## AlCu<sub>4</sub>Mg [F-43m]
DFT (r2SCAN) results
DOS near E<sub>F</sub> (about ±0.2 eV): 0.448 states/eV per atom